First-principles data

hybrid DFT (HSE06) predicts that Mg2GeO4 in Fd-3m has a unit-cell volume (56 atoms) of 561.1 Å³.

TPSS predicts that cubic strontium titanate in Pm-3m, cubic has a conventional cell volume of 60.65 Å³ and a number of atoms in the cell of 5.

DFT (r2SCAN) predicts that MgCa₂ in P4/mmm, tetragonal has a volume of the unit cell of 211.9 Å³ and a number of formula units Z of 2.

DFT (PBEsol) predicts that MgBaPH in P4/nmm, tetragonal has a volume of the unit cell (8 atoms) of 170.2 Å³.